Computed values

At the PET-OMat-S (machine-learned potential) level, rhombohedral ScAuTe2 (R-3m, rhombohedral) shows a cell volume V (hexagonal axes, Z = 3) of 320.4 Å³.